DFT results

At the r2SCAN meta-GGA level, ordered Ge0.25Si0.75 [C2/m] shows a volume of the unit cell (16 atoms) of 331.2 Å³ and a volume per atom of 20.70 Å³.
According to r2SCAN-L, Ba2Sb [Fm-3m] has a unit cell volume (Z = 4) of 555.1 Å³.
According to GGA-PBEsol, Hf3GeSi2N8 [Pm] has a volume of the unit cell (14 atoms) of 185.2 Å³.
At the PBE+D3(BJ) level, Be4TeO7 [F-43m] shows a volume of the conventional unit cell (48 atoms) of 443.2 Å³.
According to r2SCAN+rVV10, MgTiO3 [P-1] has a conventional cell volume of 140.1 Å³, a number of formula units Z of 2 and a volume per atom of 14.01 Å³.
At the rev-vdW-DF2 level, SnPbS2 [P2_1/m] (remark: doubtful) shows a unit-cell volume (8 atoms) of 205.0 Å³ and a volume per atom of 25.63 Å³.
According to MS1, SnAlNaSe4 [I-4] has a unit cell volume (14 atoms) of 426.3 Å³.
At the PET-MAD-S 1.6 (machine-learned potential) level, AuYTl2Cl6 [Fm-3m] shows a unit cell volume (Z = 4) of 1197 Å³ and a volume per atom of 29.92 Å³.
According to HSE06 hybrid DFT, IrPbRbH6 [F-43m] has a conventional cell volume of 490.0 Å³, a number of atoms in the cell of 36 and a volume per atom of 13.61 Å³.
According to r2SCAN meta-GGA, Gd7ScSi6O24 [R3] has a conventional cell volume (hexagonal axes) of 1441 Å³, a number of atoms in the cell of 114 and a volume per atom of 12.64 Å³.
According to GGA-PBE, Sc7Ni6Sb7 [I-4m2] has a cell volume V (Z = 2) of 793.6 Å³.
According to r2SCAN meta-GGA, Cu8Ni4Sc [I4/mmm] has a unit-cell volume (Z = 2) of 314.6 Å³ and a volume per atom of 12.10 Å³.
According to r2SCAN+U+rVV10, VCsI3 [P6_3/mmc] has a unit cell volume (10 atoms) of 385.3 Å³.
At the r2SCAN meta-GGA level, NiFeCr [I4mm] shows a volume of the conventional unit cell (Z = 2) of 71.28 Å³.
According to PET-OMat-S (machine-learned potential), ZnPbHg6Se8 [Pm] has a conventional cell volume (Z = 1) of 494.7 Å³.
According to PET-MAD-S 1.6 (machine-learned potential), CuLi5O2Te [P4/mmm] has a conventional cell volume (Z = 1) of 129.7 Å³.
At the r2SCAN meta-GGA level, LiTiPt2 [I4/mmm] shows a volume of the conventional unit cell of 113.4 Å³, a number of atoms in the cell of 8 and a volume per atom of 14.17 Å³.
According to r2SCAN+D3(BJ), Sn3CuO4 [I4mm] (remark: not the ground state) has a unit cell volume of 268.6 Å³, a number of atoms in the cell of 16 and a volume per atom of 16.79 Å³.
At the r2SCAN+rVV10 level, lithiated spinel VLiO2 shows a unit cell volume of 550.4 Å³ and a number of formula units Z of 16.
At the MACE-MPA-0 (machine-learned potential) level, YLaO3 [R-3] shows a unit cell volume (hexagonal axes) of 490.7 Å³, a number of formula units Z of 6 and a volume per atom of 16.36 Å³.
At the GGA-PBEsol level, PdNa2F3Cl [Amm2] shows a unit cell volume (Z = 2) of 217.5 Å³.
According to PET-OMAD-S (machine-learned potential), CsSn2PCl6 [P4/mmm] has a cell volume V (Z = 1) of 303.9 Å³ and a volume per atom of 30.39 Å³.
At the HSE06 hybrid DFT level, AgLaSb [P-6m2] shows a cell volume V of 81.55 Å³ and a number of formula units Z of 1.
According to HSEsol, BeMgPH [P3m1] has a unit cell volume (4 atoms) of 47.09 Å³.
According to WC, antifluorite PbMg2 has a unit cell volume (12 atoms) of 317.9 Å³.
At the GGA-PBEsol level, BiIn [P4/nmm] shows a cell volume V of 117.2 Å³, a number of formula units Z of 2 and a volume per atom of 29.29 Å³.
According to r2SCAN meta-GGA, AlMo2V5 [I4/mmm] has a volume of the conventional unit cell of 223.7 Å³ and a number of formula units Z of 2.
At the PET-MAD-S 1.6 (machine-learned potential) level, Sr2KAsI2 [P-6m2] shows a conventional cell volume of 228.6 Å³, a number of formula units Z of 1 and a volume per atom of 38.10 Å³.
According to r2SCAN meta-GGA, ZnGaAlO4 [Imma] has a unit cell volume (Z = 4) of 276.4 Å³.
According to r2SCAN+D3(BJ), SbAlP2 [P-4m2] has a cell volume (4 atoms) of 97.68 Å³.
At the DFT-LDA level, BiNaK2 [F-43m] shows a conventional cell volume (16 atoms) of 508.9 Å³.
According to r2SCAN meta-GGA, CdSrBaP2 [Cmc2_1] has a volume of the conventional unit cell of 574.9 Å³ and a number of atoms in the cell of 20.